DFT results

compound  symmetry  method  M_tot [μB per formula unit]
Tl₂MnCl₃F  Immm, #71  r2SCAN+U+rVV10  0.00
Ta₁₀NbPd  P4/mmm, #123  DFT (r2SCAN)  0.00